{"compound": "PbCdTe2", "space_group": "P-6m2", "method": "LDA", "unit cell volume (Z = 2) [Å³]": 293.8, "volume per atom [Å³]": 36.73}
{"compound": "Mg2ZrPt4Ge", "space_group": "P4/mmm", "method": "HSE06", "unit cell volume (8 atoms) [Å³]": 128.8, "volume per atom [Å³]": 16.10}
{"compound": "CuInSb", "space_group": "P3m1", "method": "r²SCAN", "unit cell volume (3 atoms) [Å³]": 67.87}
{"compound": "TiW3C3", "space_group": "Pm-3m", "method": "r²SCAN", "unit cell volume (Z = 1) [Å³]": 78.26}
{"compound": "Sr3HfSn2O9", "space_group": "P4/mmm", "method": "MACE-MPA-0 (machine-learned potential)", "unit cell volume (15 atoms) [Å³]": 209.4}
{"compound": "GeZrO4", "space_group": "P2_1/m", "method": "PBE", "unit cell volume (12 atoms) [Å³]": 143.9}
{"compound": "Ag6HgSiSe6", "space_group": "Pmn2_1", "method": "r2SCAN+rVV10", "unit cell volume [Å³]": 638.7, "number of formula units Z": 2}
{"compound": "BiScTeO6", "space_group": "P-31c", "method": "r²SCAN", "unit cell volume (Z = 2) [Å³]": 243.4}
{"compound": "NaYbP2S6", "space_group": "P-1", "method": "r2SCAN+rVV10", "unit cell volume [Å³]": 437.8, "number of atoms in the cell": 20}
{"compound": "ScMg2Al", "space_group": "F-43m", "method": "r²SCAN", "unit cell volume [Å³]": 324.6, "number of atoms in the cell": 16, "volume per atom [Å³]": 20.29}
{"compound": "Mn6AlGe", "space_group": "Cmmm", "method": "r²SCAN", "unit cell volume [Å³]": 209.3, "number of atoms in the cell": 16}
{"compound": "NaLaZr2O6", "space_group": "Cm", "method": "MACE-MPA-0 (machine-learned potential)", "unit cell volume (20 atoms) [Å³]": 292.0, "volume per atom [Å³]": 14.60}
{"compound": "BaZnIn", "space_group": "C2/m", "method": "r²SCAN", "unit cell volume (Z = 4) [Å³]": 354.7}
{"compound": "InGa2AlAs4", "space_group": "R3m", "method": "r²SCAN", "unit cell volume (hexagonal axes, 24 atoms) [Å³]": 580.5}
{"compound": "YLuH2O2S2", "space_group": "Pm", "method": "HSE06", "unit cell volume [Å³]": 121.1, "number of formula units Z": 1}
{"compound": "SrNi2Ge", "space_group": "P6_3/mmc", "method": "r²SCAN", "unit cell volume (8 atoms) [Å³]": 152.2, "volume per atom [Å³]": 19.03}